We ran r²SCAN on CsSr$_4$B$_3$O$_9$ (space group Ama2) and found that its Bader partial charge averaged over Cs sites is 0.82 e, its Bader partial charge averaged over Sr sites is 1.63 e, its Bader partial charge averaged over B sites is 2.38 e and its Bader partial charge averaged over O sites is -1.61 e.